{"formula": "CsSe2", "sg": "C2/c", "xc": "r²SCAN+rVV10", "avg. Bader charge (Cs) [e]": 0.80, "avg. Bader charge (Se) [e]": -0.40}
{"formula": "BaPd2Si2", "sg": "C2/c", "xc": "DFT (r2SCAN)", "real part of the dielectric function at 633 nm": 0.57, "ε″(633 nm)": 15}
{"formula": "Cs2CuMoS4", "sg": "Fddd", "xc": "r²SCAN+rVV10", "nearest-neighbour Mo–S distance [Å]": 2.26, "nearest-neighbour Cu–S distance [Å]": 2.30, "nearest-neighbour Cs–S distance [Å]": 3.54}
{"formula": "CoIrS4", "sg": "P21/c", "xc": "DFT (r2SCAN)", "minimum S–S interatomic distance [Å]": 2.14, "nearest-neighbour Co–S distance [Å]": 2.35, "nearest-neighbour Ir–S distance [Å]": 2.36}
{"formula": "ScI3", "sg": "R-3", "case": "biaxially strained by +1.5% in the (0001) plane", "xc": "HSE06+D3", "volume [Å³/atom]": 41.2}
{"formula": "HgAs2O6", "sg": "P-31m", "case": "T = 600 K", "xc": "DFT (r2SCAN)", "median speed of heat-carrying phonons along the highest-κ direction [km s⁻¹]": 2.3, "median lifetime of heat-carrying phonons along the direction of highest thermal conductivity [ps]": 1.2}
{"formula": "Ba3ZnON2", "sg": "P4/mmm", "case": "Al atom occupying a Zn lattice site (Al_Zn)", "xc": "hybrid DFT (HSE06)", "(+/0) level relative to the valence band maximum [eV]": 1.04, "donor ionization energy (+/0) [eV]": 0.25}
{"formula": "ZrTiBi", "sg": "Cmcm", "xc": "DFT (r2SCAN)", "ρλ along the worst axis [×10⁻¹⁶ Ω m²]": 39.0, "transport spin polarization P_t [%]": 16}